| formula | symmetry | functional | result |
|---|---|---|---|
| tetragonal Sc2PdGa2 | P4/mbm | DFT (r2SCAN) | Pd quadrupolar coupling constant C_Q (absolute value) 116 MHz; highest Pd NQR frequency 34.9 MHz; EFG tensor eigenvalue V_zz for Ga -3.47 ×10²¹ V/m²; EFG asymmetry parameter η at the Ga site 0.34; Ga quadrupolar coupling constant C_Q (absolute value) 14.3 MHz; highest Ga NQR frequency 7.31 MHz |
| rhombohedral Sr2Pd3Sb | R-3m | DFT (r2SCAN) | Pd quadrupolar coupling constant C_Q (absolute value) 109 MHz; highest Pd NQR frequency 32.0 MHz; EFG tensor eigenvalue V_zz for Sb 16.0 ×10²¹ V/m²; EFG asymmetry parameter η at the Sb site 0.00; Sb quadrupolar coupling constant C_Q (absolute value) 210 MHz; highest Sb NQR frequency 63.0 MHz |
| tetragonal ScMnIn5 | P4/mmm | DFT (r2SCAN) | Mn quadrupolar coupling constant C_Q (absolute value) 4.35 MHz; highest Mn NQR frequency 1.30 MHz |
| orthorhombic La2PdCuGe4 | Amm2 | DFT (r2SCAN) | Cu quadrupolar coupling constant C_Q (absolute value) 3.44 MHz; highest Cu NQR frequency 1.77 MHz |
| tetragonal RbBa4Sb3O | I4/mcm | r2SCAN+rVV10 | Ba quadrupolar coupling constant C_Q (absolute value) 43.7 MHz; highest Ba NQR frequency 24.9 MHz; EFG tensor eigenvalue V_zz for O -0.29 ×10²¹ V/m²; EFG asymmetry parameter η at the O site 0.00; O quadrupolar coupling constant C_Q (absolute value) 0.180 MHz; highest O NQR frequency 0.054 MHz |
| MgNb2O6 | Pbcn | DFT (r2SCAN) | Nb quadrupolar coupling constant C_Q (absolute value) 58.7 MHz; highest Nb NQR frequency 9.73 MHz |
| orthorhombic Ru2PdAl3 | Cmmm | DFT (r2SCAN) | Pd quadrupolar coupling constant C_Q (absolute value) 123 MHz; highest Pd NQR frequency 36.7 MHz |
| orthorhombic RbCuPuTe3 | Cmcm | r2SCAN+rVV10 | Cu quadrupolar coupling constant C_Q (absolute value) 0.523 MHz; highest Cu NQR frequency 0.294 MHz |
| monoclinic RbLiBeI4 | P21/m | r2SCAN+rVV10 | Li quadrupolar coupling constant C_Q (absolute value) 0.082 MHz; highest Li NQR frequency 0.042 MHz; EFG tensor eigenvalue V_zz for Be 0.142 ×10²¹ V/m²; EFG asymmetry parameter η at the Be site 0.29; Be quadrupolar coupling constant C_Q (absolute value) 0.182 MHz; highest Be NQR frequency 0.092 MHz |
| orthorhombic CaBePu2N4 | Cmcm | DFT (r2SCAN) | Be quadrupolar coupling constant C_Q (absolute value) 0.924 MHz; highest Be NQR frequency 0.473 MHz |
| orthorhombic LaCo2In5 | Immm | DFT (r2SCAN) | Co quadrupolar coupling constant C_Q (absolute value) 5.39 MHz; highest Co NQR frequency 1.12 MHz |
| LaCoGe2 | Cmmm | DFT (r2SCAN) | Co quadrupolar coupling constant C_Q (absolute value) 46.6 MHz; highest Co NQR frequency 9.89 MHz |
| tetragonal Pd7Bi2SbAs2 | I4/mmm | DFT (r2SCAN) | Sb quadrupolar coupling constant C_Q (absolute value) 157 MHz; highest Sb NQR frequency 47.1 MHz; EFG tensor eigenvalue V_zz for As -8.71 ×10²¹ V/m²; EFG asymmetry parameter η at the As site 0.01; As quadrupolar coupling constant C_Q (absolute value) 65.5 MHz; highest As NQR frequency 32.8 MHz |
| SrY3Mg4 | P4/mmm | DFT (r2SCAN) | Mg quadrupolar coupling constant C_Q (absolute value) 1.82 MHz; highest Mg NQR frequency 0.509 MHz |
| tetragonal CaIr4B4 | P42/nmc | DFT (r2SCAN) | B quadrupolar coupling constant C_Q (absolute value) 0.515 MHz; highest B NQR frequency 0.269 MHz |
| Ca5Ga2Bi | I4/mcm | DFT (r2SCAN) | Bi quadrupolar coupling constant C_Q (absolute value) 25.5 MHz; highest Bi NQR frequency 4.25 MHz |
| trigonal NaLiNbCl6 | P-31c | r2SCAN+rVV10 | Li quadrupolar coupling constant C_Q (absolute value) 0.016 MHz; highest Li NQR frequency 0.009 MHz; EFG tensor eigenvalue V_zz for Nb 14.1 ×10²¹ V/m²; EFG asymmetry parameter η at the Nb site 0.10; Nb quadrupolar coupling constant C_Q (absolute value) 109 MHz; highest Nb NQR frequency 18.2 MHz |
| monoclinic K2MnCr2Se6 | C2/m | r2SCAN+rVV10 | Mn quadrupolar coupling constant C_Q (absolute value) 6.41 MHz; highest Mn NQR frequency 1.86 MHz; EFG tensor eigenvalue V_zz for Cr 0.88 ×10²¹ V/m²; EFG asymmetry parameter η at the Cr site 0.16; Cr quadrupolar coupling constant C_Q (absolute value) 3.18 MHz; highest Cr NQR frequency 1.60 MHz |
| trigonal RbGaSnF6 | P3 | DFT (r2SCAN) | Ga quadrupolar coupling constant C_Q (absolute value) 12.7 MHz; highest Ga NQR frequency 6.35 MHz; EFG tensor eigenvalue V_zz for Sn -12.9 ×10²¹ V/m²; EFG asymmetry parameter η at the Sn site 0.00 |
| MgSb2Te4 | C2/m | r2SCAN+rVV10 | Sb quadrupolar coupling constant C_Q (absolute value) 40.2 MHz; highest Sb NQR frequency 11.4 MHz |
| NiPt4CuGa2 | P4/mmm | DFT (r2SCAN) | Cu quadrupolar coupling constant C_Q (absolute value) 4.74 MHz; highest Cu NQR frequency 2.37 MHz |
| orthorhombic Mg2Co3Ga4 | Fmmm | DFT (r2SCAN) | Ga quadrupolar coupling constant C_Q (absolute value) 36.5 MHz; highest Ga NQR frequency 19.4 MHz |
| orthorhombic Ti2Zn2In | Cmmm | DFT (r2SCAN) | Zn quadrupolar coupling constant C_Q (absolute value) 11.2 MHz; highest Zn NQR frequency 3.11 MHz; EFG tensor eigenvalue V_zz for In -9.20 ×10²¹ V/m²; EFG asymmetry parameter η at the In site 0.99; In quadrupolar coupling constant C_Q (absolute value) 172 MHz; highest In NQR frequency 26.2 MHz |
| monoclinic Cs2Li2SnBr6 | C2/m | r2SCAN+rVV10 | Li quadrupolar coupling constant C_Q (absolute value) 0.226 MHz; highest Li NQR frequency 0.113 MHz; EFG tensor eigenvalue V_zz for Sn 3.09 ×10²¹ V/m²; EFG asymmetry parameter η at the Sn site 0.60 |
| tetragonal MgTaVO6 | P42nm | DFT (r2SCAN) | Ta quadrupolar coupling constant C_Q (absolute value) 421 MHz; highest Ta NQR frequency 87.7 MHz; EFG tensor eigenvalue V_zz for V 1.61 ×10²¹ V/m²; EFG asymmetry parameter η at the V site 0.32; V quadrupolar coupling constant C_Q (absolute value) 2.02 MHz; highest V NQR frequency 0.429 MHz |
| tetragonal ScCu8Zn4 | I4/mmm | DFT (r2SCAN) | Zn quadrupolar coupling constant C_Q (absolute value) 8.22 MHz; highest Zn NQR frequency 2.43 MHz |
| tetragonal La2Cu7Al | P-4m2 | DFT (r2SCAN) | Al quadrupolar coupling constant C_Q (absolute value) 4.04 MHz; highest Al NQR frequency 1.21 MHz |
| orthorhombic ZrTaCo2 | Amm2 | DFT (r2SCAN) | Ta quadrupolar coupling constant C_Q (absolute value) 360 MHz; highest Ta NQR frequency 77.0 MHz |
| monoclinic KCrP2S7 | C2 | DFT (r2SCAN) | Cr quadrupolar coupling constant C_Q (absolute value) 3.09 MHz; highest Cr NQR frequency 1.54 MHz; EFG tensor eigenvalue V_zz for P 3.18 ×10²¹ V/m²; EFG asymmetry parameter η at the P site 0.26 |
| tetragonal SrMgIr2Si | P4/nmm | DFT (r2SCAN) | Mg quadrupolar coupling constant C_Q (absolute value) 1.24 MHz; highest Mg NQR frequency 0.372 MHz; EFG tensor eigenvalue V_zz for Si -2.03 ×10²¹ V/m²; EFG asymmetry parameter η at the Si site 0.00 |
| hexagonal Hf6RuAl2 | P-62m | DFT (r2SCAN) | Al quadrupolar coupling constant C_Q (absolute value) 11.3 MHz; highest Al NQR frequency 3.40 MHz |
| monoclinic C6H5F4NO3S | P21/c | r2SCAN+rVV10 | S quadrupolar coupling constant C_Q (absolute value) 4.24 MHz; highest S NQR frequency 2.14 MHz |